| Compound | Symmetry | Method | Result |
|---|---|---|---|
| C10H8ClN3 | P-1 | r²SCAN+D3(BJ) | cell volume V 442.7 Å³; number of atoms in the cell 44 |
| TlGaSSe | R3m | SevenNet-l3i5 (machine-learned potential) | unit cell volume (hexagonal axes) 284.1 Å³; number of atoms in the cell 12 |
| Y2RuFeZn | Imm2 | HSEsol | volume of the unit cell 195.9 Å³; number of formula units Z 2; volume per atom 19.59 Å³ |
| MgSnO3 | Cmcm | SevenNet-0+D3(BJ) (machine-learned potential) | cell volume V (20 atoms) 219.2 Å³ |
| Sr2YBiO6 | Fm-3m | r2SCAN | unit cell volume 612.0 Å³; number of atoms in the cell 40 |
| TaS2 | R-3m | rVV10 | unit cell volume (hexagonal axes, 9 atoms) 182.9 Å³ |
| AcCo2As2 | I4/mmm | r2SCAN | volume of the conventional unit cell (10 atoms) 185.5 Å³ |
| Mg4ZnS5 | R-3m | PBEsol | conventional cell volume (hexagonal axes) 512.3 Å³; number of formula units Z 3 |
| CuS2C2O6F6 | P-1 | rVV10 | conventional cell volume 217.4 Å³; number of atoms in the cell 17 |
| BaInAgSSe2 | Cmcm | r2SCAN | cell volume V (24 atoms) 609.3 Å³ |
| Ba2InSbSe5 | Cmc21 | rVV10 | unit cell volume (Z = 4) 1120 Å³; volume per atom 31.12 Å³ |
| Ca2SF2 | I4/mmm | PBEsol | cell volume (Z = 2) 161.3 Å³ |
| ScB12 | Fm-3m | r2SCAN | unit cell volume (Z = 4) 405.7 Å³; volume per atom 7.803 Å³ |
| InSnO2 | C2/m | r2SCAN | unit cell volume 126.1 Å³; number of atoms in the cell 8 |
| LiAsO3 | R3c | HSE06 | cell volume (hexagonal axes) 252.3 Å³; number of formula units Z 6 |
| Sc5ZrCu4 | P4mm | r2SCAN | cell volume 184.5 Å³; number of atoms in the cell 10 |